First-principles data

1. Ba₂ZrGeO₆ (space group Fm3̄m): DFT-r2SCAN unit cell volume (Z = 4) 529.0 Å³
2. Rh2H3 (space group R3m): DFT-r2SCAN cell volume (hexagonal axes, Z = 3) 113.8 Å³, volume per atom 7.590 Å³
3. V₂Co₃Ni₃ (space group Pmmm): DFT-PBEsol unit cell volume (Z = 1) 84.57 Å³, volume per atom 10.57 Å³
4. Fe₂VAl (space group F4̄3m): DFT-r2SCAN volume of the unit cell (Z = 4) 205.3 Å³
5. Ba₂HgO₂Br₂ (space group C2/m): mBEEF cell volume V 385.8 Å³, number of atoms in the cell 14
6. Cu₂Ga₂Sn (space group P3̄m1): HSE12 cell volume V (Z = 1) 88.57 Å³, volume per atom 17.71 Å³
7. SnGe6C (space group P3m1): OFR2 volume of the unit cell 169.7 Å³, number of formula units Z 1
8. Y2TlPb3 (space group Cmmm): DFT-r2SCAN volume of the unit cell 335.0 Å³, number of formula units Z 2
9. NaTiS₂ (space group R3̄m): revTPSS unit-cell volume (hexagonal axes, 12 atoms) 214.6 Å³, volume per atom 17.88 Å³
10. CaInO₂Cl (space group C2/m): DFT-r2SCAN unit cell volume 363.3 Å³, number of atoms in the cell 20
11. Ti₃PtPd₂Ge₃ (space group Amm2): DFT-PBE volume of the conventional unit cell (18 atoms) 286.1 Å³, volume per atom 15.90 Å³
12. K₂MgGeTe₄ (space group I4̄2m): DFT-r2SCAN conventional cell volume (Z = 2) 538.6 Å³